DFT results

Formula, Symmetry, System, Method, Remark, Result
Co3RhIr12, "P4/mmm, #123", -, r2SCAN meta-GGA, -, density of states at the Fermi energy 0.85 per eV per atom
AcSeCl, Pnma, -, r²SCAN+rVV10, -, Cl NQCC (absolute value) 7.46 MHz; maximum chlorine nuclear quadrupole resonance (NQR) frequency 3.74 MHz
U2PdGa3(21-30), "P6_3/mmc, #194", -, r2SCAN meta-GGA, -, specific surface energy 1.45 J/m2
Na5Dy4Si4O16F, "I-4, #82", -, r2SCAN meta-GGA, -, bulk modulus 119 GPa
BaCd, Pm-3m, -, r2SCAN meta-GGA, -, average Bader volume of Ba 32.5 Å³; average Bader volume of Cd 43.7 Å³
Sc3Ir4P4, "Immm, #71", 193Ir Mössbauer resonance, r2SCAN meta-GGA, -, Ir Mössbauer shift δ (w.r.t. Ir metal) -0.69 mm/s
Pa-3 CoS2(100) on Cm InGa3N4(010) [wurtzite (11-20)], -, -, r²SCAN+rVV10 with HSE06 band edges, this method failed a lab check: a barrier's change between two metals on one substrate, n-type SBH 0.51 eV; p-type SBH 1.68 eV
I4/mcm TiSb2(101) on F-43m BP(110), -, -, r²SCAN+rVV10, this method failed a lab check: work of separation, work of separation 2.06 J/m2
Li2MoBr6, "R-3, #148", -, r²SCAN+U+rVV10, -, ΔE_hull 32 meV atom⁻¹; D_calc 4.27 g/cm3
C20H12CuN2O4, "C2/c, #15", -, r²SCAN+rVV10, -, calculated direct band gap 2.02 eV
La5O4(SeO3)2Cl3, "C2/m, #12", -, r2SCAN meta-GGA, -, per-atom electron population of the occupied Cl(3p) states 5.5; DOS-weighted average of E − E_VBM over occupied Cl 3p states -1.26 eV; per-atom electron population of the occupied O(2p) states 4.7; DOS-weighted average of E − E_VBM over occupied O 2p states -2.05 eV
CuGeAsS, "R3m, #160", at a temperature of 300 K, r2SCAN meta-GGA, -, lattice contribution to the thermal conductivity parallel to a 15 W/m-K; lattice thermal conductivity κl in the b direction 15 W/m-K; lattice thermal conductivity along the c axis 13 W/m-K
"MgGeP2 (001) (I-42d) on an AlAs (100) (F-43m) substrate, lattice match 2", -, -, HSE06 hybrid DFT, not checked against measurements, Ev(MgGeP2) - Ev(AlAs) -0.15 eV; Ec(MgGeP2) - Ec(AlAs) -0.04 eV
Mg3Zn2Te5, I-4m2, -, r²SCAN+rVV10, -, ΔEf -0.81 eV/atom
AgPN2, "I-42d, #122", -, HSE06 hybrid DFT, -, magnetic moment per atom 0.00 μB per atom
VIr8, -, "(110) thin film, slab thickness ca. 11 Å, Miller indices {100} referred to the underlying cubic lattice", HSE06 hybrid DFT, -, calculated energy band gap 0.00 eV
BeAg2I4, I-42m, -, PET-OMAD-S (machine-learned potential), -, second-order elastic constant C44 9.98 GPa; Poisson's ratio from the Hill-averaged bulk and shear moduli 0.327; longitudinal acoustic velocity (polycrystalline average) 2.153 km/s; polycrystalline transverse sound velocity 1.091 km/s; θD^el 112.9 K
Pnma La2TiO5(001) on P-43m Cu3TaS4(110), -, -, r²SCAN+rVV10, -, work of separation 1.12 J/m2; shortest distance across the interface 1.87 Å
Ba12Pd5Pt, "C2/m, #12", -, r²SCAN+rVV10, -, bulk modulus 14 GPa
TlCrO4, "Pnma, #62", -, r2SCAN meta-GGA, -, calculated direct band gap 2.34 eV; calculated band gap in the presence of spin-orbit coupling 2.30 eV
1T-titanium(IV) telluride, "P-3m1, #164", -, r²SCAN+rVV10, -, EFG Vzz (Ti) -2.76 ×10²¹ V/m²; electric field gradient asymmetry η at the titanium nucleus 0.00; Ti NQCC (absolute value) 16.5 MHz; maximum titanium nuclear quadrupole resonance (NQR) frequency 3.53 MHz; EFG Vzz (Te) -8.35 ×10²¹ V/m²; electric field gradient asymmetry η at the tellurium nucleus 0.00
Ba2Be2UO6, "R-3m, #166", -, r²SCAN+U, -, Nv at room temperature 2.1e+20 cm⁻³; E(VB) − E(VB−1) in the spin channel of the valence-band maximum 0.29 eV; separation of the valence-band edges of the two spin channels 2.69 eV
Mg2ZrSnO6, "R3, #146", -, r2SCAN meta-GGA, doubtful, direction-averaged hole mass mh (harmonic mean) 2.857 m_e
BaGeSiS4, "P2_1/m, #11", "N dopant on a S site (NS), Wyck. 4f, x/a = 0.29, y/b = 0.5, z/c = 0.59", r²SCAN+rVV10 with HSE06 band edges, -, N_unpaired (q = +1) 0.00; N_unpaired (q = 0) 1; N_unpaired (q = -1) 0.00